First-principles data

We ran r2SCAN+rVV10 on the Fm-3m Al(100)/Pmmn CuTe(001) interface and found that its work of separation is 0.36 J/m², its shortest distance across is 2.89 Å and its contact potential is -0.40 eV.
We ran r2SCAN+rVV10 with independent particles and HSE06's gap on ZnIn2SnP4 (space group I-42m, No. 121) and found that its spread of the onset of absorption between polarisations is 0.04 eV, its electronic permittivity by independent particles is 9.52 and its absorption coefficient at 589 nm is 4.79 per μm.
We ran r2SCAN+rVV10 shifted to the HSE06 gap on C8H8Ag2CoN6O11 (space group P-1) and found that its onset of direct absorption at 1 per μm is 3.51 eV, its theoretical onset above band gap is 0.06 eV, its onset of direct absorption at 10 per μm is 4.79 eV, its direct absorption at 589 nm is 0.00 per μm and its efficiency of an ideal solar cell 0.5 μm thick by direct absorption is 0.7 %.
We ran r²SCAN on Ni3PtSi4 (space group P21/m, No. 11) (evaluated at temperature T = 600 K) (remark: metallic, and in good metals electrons carry most of the heat; by r2SCAN, their part is 44 W/(m K) at 300 K; the lattice part leaves out scattering by electrons, so may be too high) and found that its lattice thermal conductivity (a) is 2.4 W/(m K), its lattice thermal conductivity (b) is 2.8 W/(m K) and its lattice thermal conductivity (c) is 2.4 W/(m K).
We ran r2SCAN, with independent particles on Sr4GaSi3 (space group Pmm2) and found that its film's extinction coefficient k at 365 nm is 2.23 and its film's refractive index n at 365 nm is 2.51.
When an oxygen vacancy in BT2 (space group Pnma, No. 62) (direct coordinates 0.27 0.25 0.72, Wyckoff symbol 4c) is calculated with r2SCAN with HSE06 band edges (remark: further charges may be stable), the transition level above valence band (+2/+1) is 3.72 eV and the transition level below conduction band (+2/+1) is 0.82 eV.
When AcPtBr (space group P-3m1, No. 164) is calculated with r2SCAN+rVV10, the band centre from the valence band top (filled shells, Br 4p) is -3.94 eV.
We ran HSE on K2CuCrS4 (space group Fddd, No. 70) and found that its theoretical least direct gap is 1.51 eV.
When an aluminum-for-hafnium substitution in K2HfH6 (space group P-62m, No. 189) is calculated with r2SCAN with HSE06 band edges, the emission width at 300 K (hole capture at charge -1) is 0.71 eV.
We ran r2SCAN+rVV10 on (Al2O3)0.46(ZrO2)0.394(HfO2)0.146 glass (remark: a learned potential made the glass; this method failed its lab check; its conductivities tend to be low) and found that its Allen-Feldman thermal conductivity (600 K) is 1.38 W/(m K).
We ran SCAN on Ta2NbB6 (space group P6/mmm) and found that its volume is 9.1 Å³/atom.
When a phosphorus-for-silicon substitution in GeSiS4 (space group I-4, No. 82) (in the growth limit that most favours this defect) is calculated with r2SCAN with HSE06 band edges (remark: further charges may be stable), the formation energy with Fermi level at valence band top (charge +1) is -1.48 eV, the formation energy with Fermi level at valence band top (charge 0) is 1.20 eV and the formation energy with Fermi level at valence band top (charge -1) is 3.78 eV.
We ran r²SCAN on a neutral Ge vacancy in a sheet of Ge6SnSe8 (30-atom cell, from the pure elements) (remark: doubtful: it includes the strain energy of another functional's geometry) and found that its formation energy is 0.49 eV.
When Fr2MnI6 (space group Fm-3m, No. 225) is calculated with HISS, the electron effective mass is 0.33 m_e.
When Hf2ZrTi3N6 (space group C2/m) (-0.8% uniaxial strain along [100]) is calculated with r²SCAN, the longest distance from Hf to its first shell of neighbours is 2.224 Å and the mean transverse strain is 0.202 %.
We ran r2SCAN+rVV10 on Mg2Al2S5 (space group P-3m1) (at 600 K) and found that its cubic forces at classical thermal displacements percent of harmonic is 25, its four phonon percent of heat carrying phonons scattering is 12 and its tunnelling percent of conductivity is 5.